Simulation summary

Crystal	Symmetry	Functional	Result
Y6As2PS3	C2/m	r2SCAN	elastic constant (C11) 199 GPa; elastic constant (C12) 31.8 GPa; elastic constant (C13) 33.9 GPa; elastic constant (C22) 167 GPa; elastic constant (C23) 73.1 GPa; elastic constant (C33) 160 GPa
MgAl2Te3Se	P1	r²SCAN+rVV10	elastic constant (C11) 49.2 GPa; elastic constant (C12) 21.7 GPa; elastic constant (C13) 29.0 GPa; elastic constant (C22) 48.2 GPa; elastic constant (C23) 28.7 GPa; elastic constant (C33) 47.7 GPa
Tm3Cu4Sn4	C2/m	r2SCAN	elastic constant (C11) 173 GPa; elastic constant (C12) 45.6 GPa; elastic constant (C13) 53.0 GPa; elastic constant (C22) 170 GPa; elastic constant (C23) 74.3 GPa; elastic constant (C33) 156 GPa
PbTeF6	P21/c	r2SCAN	elastic constant (C46) 5.7 GPa
Ba2Te3O8	C2/c	r²SCAN+rVV10	elastic constant (C11) 44.8 GPa; elastic constant (C12) 14.1 GPa; elastic constant (C13) 7.1 GPa; elastic constant (C22) 13.9 GPa; elastic constant (C23) 8.8 GPa; elastic constant (C33) 36.6 GPa
Ag2Sc2GeO6	C2/m	r2SCAN	elastic constant (C44) 5.3 GPa; elastic constant (C55) 7.3 GPa; elastic constant (C66) 81.9 GPa; elastic constant (C15) 5.9 GPa; elastic constant (C25) 6.2 GPa; elastic constant (C35) 22.1 GPa
Ca2Pd3	Immm	r2SCAN	elastic constant (C44) 18.6 GPa; elastic constant (C55) 14.4 GPa; elastic constant (C66) 41.0 GPa
Sr3Pd3Al8	Immm	r2SCAN	elastic constant (C11) 139 GPa; elastic constant (C12) 42.0 GPa; elastic constant (C13) 43.9 GPa; elastic constant (C22) 47.6 GPa; elastic constant (C23) 10.5 GPa; elastic constant (C33) 151 GPa
La2CuInS5	Cmc21	r2SCAN	elastic constant (C44) 29.2 GPa; elastic constant (C55) 37.0 GPa; elastic constant (C66) 37.6 GPa
Ba2Sb2O7	Imma	r2SCAN	elastic constant (C11) 249 GPa; elastic constant (C12) 107 GPa; elastic constant (C13) 69.4 GPa; elastic constant (C22) 217 GPa; elastic constant (C23) 93.8 GPa; elastic constant (C33) 246 GPa
C9H14CuF3O3S	P-1	r²SCAN+rVV10	elastic constant (C24) -1.3 GPa; elastic constant (C25) 1.0 GPa; elastic constant (C26) 2.3 GPa; elastic constant (C34) -2.5 GPa; elastic constant (C35) 1.9 GPa; elastic constant (C36) -1.4 GPa
Ca2Ni2Au	Immm	r2SCAN	elastic constant (C11) 145 GPa; elastic constant (C12) 88.2 GPa; elastic constant (C13) 36.8 GPa; elastic constant (C22) 124 GPa; elastic constant (C23) 49.7 GPa; elastic constant (C33) 103 GPa
CuAuZn4	C2/m	r2SCAN	elastic constant (C44) 42.8 GPa; elastic constant (C55) 19.7 GPa; elastic constant (C66) 48.5 GPa; elastic constant (C15) 20.7 GPa; elastic constant (C25) -22.6 GPa; elastic constant (C35) -3.8 GPa
Sr3ZrV2O9	C2	r²SCAN+U and HSE06	elastic constant (C44) 99.6 GPa; elastic constant (C55) 102 GPa; elastic constant (C66) 96.8 GPa; elastic constant (C15) -3.6 GPa; elastic constant (C25) 11.8 GPa; elastic constant (C35) 3.9 GPa
Ca2LaAgF8	I4/mmm	r2SCAN	elastic constant (C11) 129 GPa; elastic constant (C12) 50.5 GPa; elastic constant (C13) 58.4 GPa; elastic constant (C33) 155 GPa; elastic constant (C44) 29.4 GPa; elastic constant (C66) 23.4 GPa
Yb2IrGe2	C2/m	r2SCAN	elastic constant (C11) 143 GPa; elastic constant (C12) 50.9 GPa; elastic constant (C13) 49.4 GPa; elastic constant (C22) 157 GPa; elastic constant (C23) 68.7 GPa; elastic constant (C33) 145 GPa
Ni5VO4(BO3)2	Pmc21	r²SCAN+U	elastic constant (C11) 305 GPa; elastic constant (C12) 117 GPa; elastic constant (C13) 104 GPa; elastic constant (C22) 327 GPa; elastic constant (C23) 137 GPa; elastic constant (C33) 369 GPa
C10H6N2O2	P-1	r²SCAN+rVV10	elastic constant (C44) 6.7 GPa; elastic constant (C55) 9.5 GPa; elastic constant (C66) 6.0 GPa; elastic constant (C14) 0.3 GPa; elastic constant (C15) 0.3 GPa; elastic constant (C16) -0.3 GPa
Cu8Ga2Al	C2/m	r2SCAN	elastic constant (C46) -3.7 GPa
Ni13Ir3	Amm2	r2SCAN	elastic constant (C44) 155 GPa; elastic constant (C55) 143 GPa; elastic constant (C66) 147 GPa
Zr4PdC2	Cmcm	r2SCAN	elastic constant (C44) 81.3 GPa; elastic constant (C55) 90.5 GPa; elastic constant (C66) 106 GPa
C10H8N2O	P-1	r²SCAN+rVV10	elastic constant (C24) -4.0 GPa; elastic constant (C25) 0.3 GPa; elastic constant (C26) 2.5 GPa; elastic constant (C34) 0.8 GPa; elastic constant (C35) 2.3 GPa; elastic constant (C36) 1.4 GPa
Mg2Zn3Ga	Cm	r2SCAN	elastic constant (C46) 12.5 GPa
Ca4N2S	Cmcm	r2SCAN	elastic constant (C11) 154 GPa; elastic constant (C12) 31.1 GPa; elastic constant (C13) 33.8 GPa; elastic constant (C22) 133 GPa; elastic constant (C23) 53.5 GPa; elastic constant (C33) 120 GPa